First-principles data

RbIn2UBr6 [R3, rhombohedral] by r2SCAN+U => unit-cell volume (hexagonal axes, Z = 3) 1236 Å³
Y3Mg9Ag2 [Immm, orthorhombic] by r2SCAN => cell volume (Z = 2) 667.8 Å³
Nb4C3Hf [P63/mmc] by PET-OMat-S (machine-learned potential) => cell volume (Z = 2) 222.7 Å³
MgNi3O6 [Cmmm, orthorhombic] by r2SCAN => unit cell volume (Z = 2) 181.8 Å³
Zr3TiO8 [I-42m, tetragonal] by PBE+SOC => unit cell volume 271.5 Å³, number of atoms in the cell 24
Bi2Sn2Te3 [R-3m, rhombohedral] by r2SCAN+rVV10 => unit-cell volume (hexagonal axes) 683.3 Å³, number of atoms in the cell 21
Sc2O3 [C2/m] by MACE-MPA-0 (machine-learned potential) => cell volume V 247.3 Å³, number of atoms in the cell 20, volume per atom 12.37 Å³
La2AsO2 [I4/mmm, tetragonal] by r2SCAN => cell volume V (10 atoms) 215.0 Å³
LiCrGeO4 [Pmc21, orthorhombic] by r2SCAN+U => unit cell volume 133.1 Å³, number of formula units Z 2
Y2HfO5 [Cmcm, orthorhombic] by PBE => unit cell volume (32 atoms) 501.5 Å³, volume per atom 15.67 Å³
PdSn4 [Ccce, orthorhombic] by optB86b-vdW => unit cell volume 484.0 Å³, number of atoms in the cell 20
NaMg3InS5 [C2/m, monoclinic] by r2SCAN => volume of the unit cell 752.0 Å³, number of formula units Z 4
LaMn2P4 [I4/mmm] by r2SCAN => volume of the unit cell (Z = 2) 243.5 Å³, volume per atom 17.39 Å³
LaPd2GaSi [P4/nmm, tetragonal] by r2SCAN => unit cell volume (10 atoms) 189.2 Å³
LaMnNiGe2 [I-4m2, tetragonal] by r2SCAN => cell volume 184.0 Å³, number of atoms in the cell 10
In2Ga4Te3SSe2 [Cm, monoclinic] by MACE-MPA-0+D3(BJ) (machine-learned potential) => unit cell volume (Z = 2) 681.5 Å³